Task: estimate the r2SCAN+rVV10 result for amorphous 85.1TiO2·6.4Nb2O5·8.5PbO (remark: a learned potential made the glass).
Answer: vibrational entropy at 300 K 2.19 k_B per atom and zero-point energy 72.4 meV/atom

Q: What does r2SCAN+rVV10 give for amorphous Ge11As40Te49 (remark: a learned potential made the glass)?
A: The vibrational entropy at 300 K is 5.40 k_B per atom and the zero-point energy is 22.6 meV/atom.